Calculated properties

Formula  Space group  System  Functional  Result
hexagonal HfS  P63/mmc  -  DFT-HSE06  bulk modulus B0 161 GPa
cubic rubidium bromide (100)/cubic barium telluride (100) heterostructure, fit 2  -  -  r2SCAN+rVV10 with HSE06 band edges  VBO (RbBr relative to BaTe) -2.32 eV; CBO (RbBr relative to BaTe) 0.994 eV
tetragonal Zr2Sn  P4/nmm  -  DFT-r2SCAN  calculated energy gap 0.00 eV
ScZrNiRu  F-43m  -  DFT-r2SCAN  calculated energy gap 0.00 eV
hexagonal Y3HfBi5  P63/mcm  -  r2SCAN+rVV10  mean imaginary part of the interband dielectric function from 800 to 2500 nm 27
cubic Sr6PbO8  Fm-3m  (111) face  DFT-r2SCAN  surface energy σ 1.23 J/m2
Ba3LuRuIrO9  P63mc  -  DFT-r2SCAN  CBM effective mass 5.30 mₑ
monoclinic MgCd2S2Te  Cm  -  B1WC  calculated energy gap 0.95 eV
SrCoIrO6  P312  -  r2SCAN+U  mean on-site interatomic force constant (IFC) for Sr 85 N/m; mean on-site interatomic force constant (IFC) for Co 443 N/m; mean on-site interatomic force constant (IFC) for Ir 694 N/m; mean on-site interatomic force constant (IFC) for O 217 N/m
ScPdGe  Pnma  -  DFT-r2SCAN  L* (CIELAB colour) 74; CIELAB a* 1; CIELAB yellow-blue coordinate b* 1; C* 1
α-CaF2(111) on a monoclinic bismuth vanadate (110) substrate  -  -  r2SCAN+rVV10  work of interfacial separation 0.41 J/m2; shortest distance across the interface 2.40 Å; interface dipole potential step ΔV 0.22 eV
WMoS4  P-3m1  -  r2SCAN+rVV10 and r2SCAN  position of the strongest infrared absorption band 384 1/cm; intensity of the strongest IR band 38.8 km/mol; summed IR intensity ΣI_IR 54.0 km/mol; highest LO frequency of the IR-active modes 472 1/cm